Simulation summary

We ran r2SCAN on tetragonal YSc₂Ge (space group P4/mmm, #123) and found that its density is 4.42 g/cm³, its energy above competing phases is 39 meV/atom, its cohesive energy is 4.61 eV/atom and its states at Fermi level is 0.87 per eV per atom.

We ran r²SCAN+rVV10 on a-Ge₃₂Se₃₁Te₂₁Sb₁₆ (remark: a learned potential made the glass) and found that its density is 5.25 g/cm³.

We ran r2SCAN on orthorhombic Au₂CdPbS₂Se₂ (space group Fmm2, #42) and found that its density is 7.273 g/cm³, its mean distance to the nearest neighbour is 2.521 Å, its lattice constant a is 8.449 Å, its lattice constant b is 8.700 Å, its lattice constant c is 11.62 Å and its mean distance from the Au site to its 4 nearest neighbours is 2.538 Å.

When rhombohedral ScBe₆C₄ (space group R3̄m, #166) is calculated with r2SCAN, the density is 2.84 g/cm³, the energy above competing phases is 49 meV/atom, the cohesive energy is 5.52 eV/atom and the states at Fermi level is 0.17 per eV per atom.

We ran r2SCAN on Zr₆₅Ta₁₆Si₁₀Ti₉ amorphous alloy (remark: a learned potential made the glass) and found that its density is 7.552 g/cm³, its mean coordination is 12.2, its mean bond length is 3.102 Å and its formation energy is -0.049 eV/atom.

When CrIr2Sn (space group Fm-3m) is calculated with PBEsol, the density is 15.11 g/cm³, the mean distance to the nearest neighbour is 2.706 Å, the lattice constant a is 6.250 Å and the mean distance from the Ir site to its 8 nearest neighbours is 2.706 Å.

We ran r2SCAN on rhombohedral GdPaO₄ (space group R3̄m, #166) and found that its density is 9.43 g/cm³, its energy above competing phases is -176 meV/atom and its cohesive energy is 7.60 eV/atom.

We ran r2SCAN on tetragonal RhPt₂Cu₄Ni (space group I4/mmm, #139) and found that its density is 13.14 g/cm³, its mean distance to the nearest neighbour is 2.604 Å, its lattice constant a is 5.314 Å, its lattice constant c is 7.212 Å, its mean distance from Cu to its 12 nearest neighbours is 2.622 Å and its mean distance from Ni to its 12 nearest neighbours is 2.622 Å.

We ran r2SCAN on hexagonal Pb₇Br₂F₁₂ (space group P6̄, #174) and found that its density is 8.21 g/cm³.

We ran r2SCAN on orthorhombic Na₂BaCu₄O₈ (space group Immm, #71) and found that its density is 4.29 g/cm³, its energy above competing phases is 27 meV/atom and its cohesive energy is 4.10 eV/atom.

We ran r²SCAN+rVV10 on PbS2 (space group C2/c) and found that its density is 5.97 g/cm³, its energy above competing phases is 82 meV/atom and its cohesive energy is 3.45 eV/atom.

We ran r2SCAN on Zr5Fe4Au (space group P4/mmm) and found that its density is 8.38 g/cm³.

We ran r²SCAN+U on monoclinic NaMoF₆ (space group C2/m, #12) and found that its density is 2.91 g/cm³.

We ran r²SCAN+rVV10 on K3AsTe3 (space group P213) and found that its density is 3.55 g/cm³, its energy above competing phases is 6 meV/atom and its cohesive energy is 2.78 eV/atom.

When orthorhombic BaSnGe (space group Pnma, #62) is calculated with r2SCAN, the density is 5.38 g/cm³, the energy above competing phases is 41 meV/atom and the cohesive energy is 3.67 eV/atom.

We ran r2SCAN on Ca3Mn2P4 (space group C2/m) and found that its density is 3.17 g/cm³, its energy above competing phases is 27 meV/atom and its cohesive energy is 4.01 eV/atom.